DFT results

r2SCAN+rVV10 with dielectric-dependent hybrid r2SCAN band edges predicts that tetragonal ZnGeP$_2$(110) covered by cubic AlP(110) (remark: not checked against measurements) has a valence band offset E$_v$(AlP) − E$_v$(ZnGeP$_2$) of -0.78 eV and a conduction band offset E$_c$(AlP) − E$_c$(ZnGeP$_2$) of -0.11 eV.

r²SCAN predicts that tetragonal ScMgPt$_5$Si$_2$ [P4/mmm, #123] has an absolute value of the nuclear quadrupole coupling constant of magnesium of 1.19 MHz, a highest zero-field quadrupole resonance frequency of the Mg nuclei of 0.358 MHz and an EFG asymmetry parameter η at the Si site of 0.00.

r2SCAN+rVV10 gives Pm-3m FeNi3(110) on C2/m NbTe2(20-1) a W$_{sep}$ of 1.75 J/m², a closest atomic contact across the interface of 2.37 Å and a CPD of -0.68 eV.

r2SCAN+rVV10 gives rhombohedral K$_4$LaCe$_3$S$_8$ [R$\bar{3}$m, #166] a n(K 3p) per atom summed over filled states of 6.0, a normalized first moment of the occupied K 3p projected density of states about the VBM of -14.43 eV, a n(La 5d) per atom summed over filled states of 1.7, a n(La 4f) per atom summed over filled states of 0.2, a normalized first moment of the occupied La 4f projected density of states about the VBM of -2.54 eV and a n(Ce 5d) per atom summed over filled states of 1.7.

r2SCAN with HSE06 band edges gives a N interstitial in orthorhombic ordered In$_{0.5}$Al$_{0.5}$N [Pmc2$_1$, #26] (remark: further charges may be stable) an E$_{ZPL}$ (hole capture, initial charge 0) of 1.84 eV, a lattice reorganization energy λ (h⁺ capture, initial q = 0) of 0.91 eV, a luminescence peak if a centre of charge 0 captures a hole radiatively of 0.92 eV and a free-to-bound emission linewidth at 300 K (hole capture in charge state 0) of 0.69 eV.

r²SCAN predicts that the Ag 3d core level of Ag2GeO3 [P212121] (reference: silver, in space group 225) has a binding energy below the valence band edge of 367.08 eV, a XPS chemical shift of -1.22 eV, an initial-state contribution to the core-level shift of -2.35 eV and a final-state part of the XPS binding energy shift of 1.13 eV.

r2SCAN+rVV10 with HSE06 band edges gives Co(0001) on Li2O(110) (antifluorite structure) a Schottky barrier Φ$_n$ of 3.39 eV.

r²SCAN predicts that La2Pd6Ga [R-3m] has an elastic modulus c$_{11}$ of 171 GPa, an elastic modulus c$_{12}$ of 82.6 GPa, an elastic modulus c$_{13}$ of 98.9 GPa, an elastic modulus c$_{33}$ of 152 GPa, an elastic modulus c$_{44}$ of 32.3 GPa and an elastic modulus c$_{14}$ of -4.0 GPa.

r²SCAN predicts that tetragonal Mg$_3$CrRh$_4$ [P4/mmm, #123] has a Cr 3d PDOS at E$_F$ (states/eV/Cr atom) of 0.68 and a Rh 4d PDOS at E$_F$ (states/eV/Rh atom) of 0.45.

r2SCAN+rVV10 predicts that monoclinic C$_{11}$H$_{19}$NO$_8$ [P2$_1$, #4] has a mean atomic volume of 8 A^3/atom.

HSE gives Si substituting for P in Fe2P2O7 [C2/m] (1 in 6) (remark: doubtful: the cells may differ in a second way, such as a distortion that only some of them made, so their differences needn't come from the stated change) a theoretical maximum bandgap in the neighbourhood of the Fermi energy of 2.261 eV and a theoretical energy gap between occupied and unoccupied states of 0.159 eV.

r²SCAN gives orthorhombic HfTaO$_3$N [Amm2, #38] a magnetic moment per atom of 0.0 μB/atom.

r2SCAN+rVV10 predicts that triclinic NiSe$_6$Br$_2$ [P$\bar{1}$, #2] has a softest optical mode frequency at q = 0 (negative if unstable) of 53.38 cm^-1.

HSE06 + SOC predicts that IrSb3 [Im-3] has an undoped Seebeck coefficient α at 600 K (scattering rate ∝ DOS) of 574 uV/K and an undoped Seebeck coefficient α at 900 K (scattering rate ∝ DOS) of 372 uV/K.

r2SCAN+rVV10 gives monoclinic KLi$_2$Bi$_3$Se$_6$ [C2/m, #12] a minimum lithium–selenium bond distance d$_{min}$ of 2.72 Å, a minimum bismuth–selenium bond distance d$_{min}$ of 2.78 Å and a minimum potassium–selenium bond distance d$_{min}$ of 3.09 Å.

r²SCAN gives rhombohedral Y$_3$VCo$_8$ [R3m, #160] an E$_f$ of -0.1 eV atom⁻¹.

r2SCAN + SOC predicts that negative charge carriers (e⁻) in orthorhombic Al$_2$GeO$_4$ [Ama2, #40] has a S (600 K, doping 1e+18 cm⁻³) of -661 uV/K, a S (600 K, doping 1e+19 cm⁻³) of -464 uV/K, a S (600 K, doping 1e+20 cm⁻³) of -277 uV/K and a S (600 K, doping 1e+21 cm⁻³) of -117 uV/K.

DD-RSH-CAM gives substitutional P on the Si site in pseudowollastonite (CaSiO$_3$) [C2/c, #15] (frac. coords [0.21, 0.46, 0.12], Wyckoff symbol 8f) an E(1−/1+) - E$_{VBM}$ of 6.78 eV and an E$_{CBM}$ - E(1−/1+) of 2.15 eV.

r²SCAN predicts that tetragonal Mn$_2$PtCu [I$\bar{4}$m2, #119] has a rigidity modulus of 70.7 GPa, a Young's modulus of 183 GPa, a Poisson's ratio ν of 0.29, a D$_{calc}$ of 11.1 g/cm^3, a K of 145 GPa and an A^U of 1.0.

MACE-MPA-0 (machine-learned potential) gives the (10$\bar{1}$1) facet of rhombohedral Ta$_5$Ni$_8$ [R$\bar{3}$m, #166] (t$_{film}$ = 8.1 Å) a specific surface energy of 2.4 J/m².

LDA predicts that cubic ordered Mg$_{0.25}$Hg$_{0.75}$S [P$\bar{4}$3m, #215] has a softest optical mode frequency at q = 0 (negative if unstable) of 20.39 cm^-1.

r²SCAN predicts that orthorhombic BaIn$_4$Ga [Cmcm, #63] has an energy width ΔE of the hyperbolic window of 0.00 eV and a mean interband ε″ (800–2500 nm) of 58.

r²SCAN predicts that monoclinic Rb$_3$TcN$_3$ [P2$_1$/c, #14] has an average Bader volume of Rb of 26.4 Å3, an average Bader volume of Tc of 14.2 Å3 and an average Bader volume of N of 19.6 Å3.

r2SCAN+rVV10 predicts that monoclinic Tl$_2$CaNpS$_4$ [P2/m, #10] has a mean atomic volume of 26 A^3/atom.

evGW0 from r2SCAN gives tetragonal RbScSiO$_4$ [I$\bar{4}$, #82] a lowest direct quasiparticle bandgap at the evGW₀ level of 7.48 eV.

r2SCAN+rVV10 predicts that Na3PaNp2Te6 [C2/m] has a magnetisation μ$_{0M}$ of 0.30 T and a spin polarization at the Fermi level of 100 %.

r2SCAN+rVV10 shifted to the HSE06 gap predicts that monoclinic Sr$_6$Se$_5$ [C2/m, #12] has a n$_∞$ of 2.53, a high-frequency relative permittivity of 6.42, a n(589 nm) of 2.14, a long-wavelength refractive-index anisotropy of 0.015, an optical birefringence at 589 nm of 0.352 and a photon energy at which the direct absorption coefficient reaches 1 μm⁻¹ of 0.92 eV.

r2SCAN+rVV10 with HSE06 band edges predicts that Fm-3m BaS(100) on Cmcm MgTi2O5(110) has a valence band offset E$_v$(BaS) − E$_v$(MgTi$_2$O$_5$) of 1.93 eV and a conduction band offset E$_c$(BaS) − E$_c$(MgTi$_2$O$_5$) of 0.549 eV.

r²SCAN gives orthorhombic CoBiSb [Pmn2$_1$, #31] a ρλ along the worst axis of 44.8 ×10⁻¹⁶ Ω m².

r²SCAN gives the crystalline Ta$_3$ZrN$_4$/Al$_2$O$_3$ interface, with 4.5 O/nm² at the interface (remark: a learned potential made the glass; this method failed its lab check) an effective work function of the metal on the dielectric of 4.727 eV.

r2SCAN+rVV10 with HSE06 band edges gives cubic BP(111)B covered by CrVO4-type InVO$_4$(010) a valence band offset E$_v$(InVO$_4$) − E$_v$(BP) of -2.83 eV and a conduction band offset E$_c$(InVO$_4$) − E$_c$(BP) of -0.14 eV.

r²SCAN gives TaWNb2Si4Sb4 [I4mm] a near-Fermi-level density of states (DOS, window half-width ≈ 0.4 eV) of 0.267 states/eV per atom, a G$_{Hill}$ of 102.0 GPa, a polycrystalline Young's modulus (Hill) of 248.5 GPa, a C$_{11}$ of 307.0 GPa, a C$_{12}$ of 45.29 GPa and a C$_{13}$ of 86.55 GPa.